Simulation summary

DFT-PBEsol predicts that FeRhNi6 in Fmmm has a magnetic moment per atom of 0.91 μ_B/atom.
r²SCAN+U gives MnGaGeO5 in Pnnm a magnetic moment per atom of 0.00 μ_B/atom.
DFT-r2SCAN predicts that triclinic GaPuO₄(OH)₂ in P-1 has a magnetic moment per atom of 0.00 μ_B/atom.
DFT-r2SCAN predicts that orthorhombic CoPt₃O₆ in Cmmm has a magnetic moment per atom of 0.00 μ_B/atom.